DFT results

According to r2SCAN, the 119Sn Mössbauer spectrum of Li₂SrSnO₄ (I-42m) has an isomer shift against CaSnO3 or SnO2 (Sn) of 0.59 mm/s, a quadrupole splitting (Sn) of 0.02 mm/s, a field gradient Vzz (Sn) of -0.26 ×10²¹ V/m² and a field gradient's asymmetry (Sn) of 0.00.
At the r²SCAN+rVV10 level, the 119Sn Mössbauer spectrum of AgSn₄Se₅ (I4/m) shows an isomer shift against CaSnO3 or SnO2 (Sn) of 3.42 mm/s, a quadrupole splitting (Sn) of -0.10 mm/s, a field gradient Vzz (Sn) of 1.20 ×10²¹ V/m² and a field gradient's asymmetry (Sn) of 0.07.
According to r2SCAN, the 119Sn Mössbauer spectrum of AgZnSn (I4/mmm) has an isomer shift against CaSnO3 or SnO2 (Sn) of 2.64 mm/s, a quadrupole splitting (Sn) of -0.36 mm/s, a field gradient Vzz (Sn) of 4.37 ×10²¹ V/m² and a field gradient's asymmetry (Sn) of 0.00.
According to r²SCAN+rVV10, the 119Sn Mössbauer spectrum of Ag₅Sn₂Se₇ (C2) has an isomer shift against CaSnO3 or SnO2 (Sn) of 1.76 mm/s, a quadrupole splitting (Sn) of -0.73 mm/s, a field gradient Vzz (Sn) of 8.74 ×10²¹ V/m² and a field gradient's asymmetry (Sn) of 0.13.
At the r2SCAN level, the 119Sn Mössbauer spectrum of BaCu9Sn4 (I4/mcm) shows an isomer shift against CaSnO3 or SnO2 (Sn) of 1.65 mm/s, a quadrupole splitting (Sn) of -0.94 mm/s, a field gradient Vzz (Sn) of 11.0 ×10²¹ V/m² and a field gradient's asymmetry (Sn) of 0.48.
At the r2SCAN level, the 119Sn Mössbauer spectrum of Sc₄AlSnN₂ (P-6m2) shows an isomer shift against CaSnO3 or SnO2 (Sn) of 2.13 mm/s, a quadrupole splitting (Sn) of 2.73 mm/s, a field gradient Vzz (Sn) of -32.9 ×10²¹ V/m² and a field gradient's asymmetry (Sn) of 0.00.
According to r2SCAN, the 119Sn Mössbauer spectrum of CaLaAuSn (F-43m) has an isomer shift against CaSnO3 or SnO2 (Sn) of 2.01 mm/s and a quadrupole splitting (Sn) of 0.00 mm/s.
At the r2SCAN level, the 119Sn Mössbauer spectrum of Ag₁₅Al₄Sn (P4/mmm) shows an isomer shift against CaSnO3 or SnO2 (Sn) of 2.11 mm/s, a quadrupole splitting (Sn) of -0.17 mm/s, a field gradient Vzz (Sn) of 2.06 ×10²¹ V/m² and a field gradient's asymmetry (Sn) of 0.00.
According to r2SCAN, the 119Sn Mössbauer spectrum of La3ZnSn (C2/m) has an isomer shift against CaSnO3 or SnO2 (Sn) of 1.92 mm/s, a quadrupole splitting (Sn) of -0.73 mm/s, a field gradient Vzz (Sn) of 8.78 ×10²¹ V/m² and a field gradient's asymmetry (Sn) of 0.01.
At the r2SCAN level, the 119Sn Mössbauer spectrum of Ca₃AuGa₃Sn₂ (P-62m) shows an isomer shift against CaSnO3 or SnO2 (Sn) of 2.01 mm/s, a quadrupole splitting (Sn) of 2.06 mm/s, a field gradient Vzz (Sn) of -24.8 ×10²¹ V/m² and a field gradient's asymmetry (Sn) of 0.00.
According to r2SCAN, the 119Sn Mössbauer spectrum of In₁₁Sn (P6/mmm) has an isomer shift against CaSnO3 or SnO2 (Sn) of 2.96 mm/s.
According to r2SCAN, the 119Sn Mössbauer spectrum of La₅Co₂Sn (I4/mcm) has an isomer shift against CaSnO3 or SnO2 (Sn) of 1.84 mm/s, a quadrupole splitting (Sn) of 0.35 mm/s, a field gradient Vzz (Sn) of -4.25 ×10²¹ V/m² and a field gradient's asymmetry (Sn) of 0.00.